First-principles data

compound; space group; method; unit cell volume (hexagonal axes, Z = 3) [Å³]; volume per atom [Å³]
Mg₃Pt₂Cd₂; R3̄m; PET-OMat-S (machine-learned potential); 410.9; 19.57